{"formula": "cubic SnInNb₆", "sg": "No. 200", "xc": "PBEsol+DMFT", "electronic specific heat coefficient [mJ/(mol K²)]": 42.136}
{"formula": "hexagonal NiMn", "sg": "No. 187", "xc": "PBEsol+DMFT", "remark": "not the ground state", "electronic specific heat coefficient [mJ/(mol K²)]": 20.68, "observed": "NiMn (L1_0, P4/mmm): Sommerfeld coefficient 0.62 mJ/(mol K²) (low-temperature specific heat)"}
{"formula": "tetragonal MgSr₄Ba₃", "sg": "No. 123", "xc": "DFT-r2SCAN", "convex hull distance ΔE_hull [meV/atom]": 23, "energy of cohesion [eV/atom]": 1.88, "electronic DOS g(E_F) [per eV per atom]": 0.83, "band-structure Sommerfeld coefficient γ_band [mJ/(mol K²)]": 15.60, "D_calc [g/cc]": 2.93}
{"formula": "Rb3PbPu3Se8", "sg": "R-3m", "xc": "r2SCAN+rVV10", "convex hull distance ΔE_hull [meV/atom]": 32, "energy of cohesion [eV/atom]": 4.08, "electronic DOS g(E_F) [per eV per atom]": 0.59, "band-structure Sommerfeld coefficient γ_band [mJ/(mol K²)]": 21.0, "D_calc [g/cc]": 6.15, "formation energy E_f calculated with spin–orbit coupling (SOC) [eV/atom]": -1.516}
{"formula": "tetragonal Pt₂CoW", "sg": "No. 139", "case": "(100) surface, slab thickness = 7.5 Å", "xc": "PBEsol+DMFT", "electronic specific heat coefficient [mJ/(mol K²)]": 30.492}
{"formula": "Cu4Al with Au on 6 of 16 Cu sites", "xc": "DFT-r2SCAN", "relative formation volume [%]": -1.87, "enthalpy of formation from the elements [eV/atom]": -0.198, "ΔE vs. competing phases [eV/atom]": -0.0070}
{"formula": "G-phase Ni₁₆Sc₆Ge₇", "xc": "r2SCAN, quasi-harmonic to first order, at constant pressure, with the electrons' part, if any", "C_p(300 K) from r2SCAN [J/(mol K)]": 699}
{"formula": "monoclinic lanthanum indate (LaInO3)", "sg": "No. 11", "xc": "DFT-r2SCAN", "Cv (T = 50 K) [J/(mol K)]": 21.0, "Cv (T = 100 K) [J/(mol K)]": 51.5, "Cv (T = 200 K) [J/(mol K)]": 87.5, "Cv (T = 298 K) [J/(mol K)]": 103.5, "Cv (T = 600 K) [J/(mol K)]": 118.5, "Cv (T = 1000 K) [J/(mol K)]": 122.5}
{"formula": "trigonal KHgS₂O₈", "sg": "No. 147", "xc": "DFT-r2SCAN", "convex hull distance ΔE_hull [meV/atom]": 90, "energy of cohesion [eV/atom]": 3.80, "electronic DOS g(E_F) [per eV per atom]": 0.46, "band-structure Sommerfeld coefficient γ_band [mJ/(mol K²)]": 13.1, "D_calc [g/cc]": 4.10, "formation energy E_f calculated with spin–orbit coupling (SOC) [eV/atom]": -1.305}
{"formula": "hexagonal copper(I) phosphide (Cu3P)", "sg": "No. 185", "xc": "DFT-r2SCAN", "convex hull distance ΔE_hull [meV/atom]": 50, "energy of cohesion [eV/atom]": 3.81, "electronic DOS g(E_F) [per eV per atom]": 0.07, "band-structure Sommerfeld coefficient γ_band [mJ/(mol K²)]": 0.72, "D_calc [g/cc]": 7.49, "observed": "density 7.147 g/cm³"}
{"formula": "Zr2FeIr", "sg": "P4/mmm", "xc": "PBEsol+DMFT", "electronic specific heat coefficient [mJ/(mol K²)]": 23.952}
{"formula": "tetragonal Pa₂Ra₃O₇", "sg": "No. 139", "xc": "DFT-r2SCAN", "convex hull distance ΔE_hull [meV/atom]": 41, "energy of cohesion [eV/atom]": 6.37, "electronic DOS g(E_F) [per eV per atom]": 0.26, "band-structure Sommerfeld coefficient γ_band [mJ/(mol K²)]": 7.4, "D_calc [g/cc]": 8.86, "formation energy E_f calculated with spin–orbit coupling (SOC) [eV/atom]": -3.286}
{"formula": "rhombohedral double perovskite IrLaBa₂O₆", "xc": "DFT-r2SCAN", "convex hull distance ΔE_hull [meV/atom]": 0.0, "energy of cohesion [eV/atom]": 5.75, "electronic DOS g(E_F) [per eV per atom]": 0.28, "band-structure Sommerfeld coefficient γ_band [mJ/(mol K²)]": 6.6, "D_calc [g/cc]": 7.41, "formation energy E_f calculated with spin–orbit coupling (SOC) [eV/atom]": -2.550}
{"formula": "NbC", "sg": "Immm", "xc": "PBEsol+DMFT", "electronic specific heat coefficient [mJ/(mol K²)]": 1.810, "observed": "NbC (Fm-3m): Sommerfeld coefficient 2.84 mJ/(mol K²) (nearly stoichiometric composition)"}
{"formula": "orthorhombic cadmium diphosphide (CdP2)", "sg": "No. 33", "xc": "DFT-r2SCAN", "phonon entropy S_ph(50 K) [J/(mol K)]": 11.7, "phonon entropy S_ph(100 K) [J/(mol K)]": 30.9, "phonon entropy S_ph(200 K) [J/(mol K)]": 63.9, "phonon entropy S_ph(298 K) [J/(mol K)]": 88.5, "phonon entropy S_ph(600 K) [J/(mol K)]": 137.1, "phonon entropy S_ph(1000 K) [J/(mol K)]": 174.6}
{"formula": "tetragonal GaRh₄Mg₂Ge", "sg": "No. 123", "xc": "DFT-r2SCAN", "convex hull distance ΔE_hull [meV/atom]": 0.0, "energy of cohesion [eV/atom]": 4.70, "electronic DOS g(E_F) [per eV per atom]": 0.19, "band-structure Sommerfeld coefficient γ_band [mJ/(mol K²)]": 3.68, "D_calc [g/cc]": 9.04}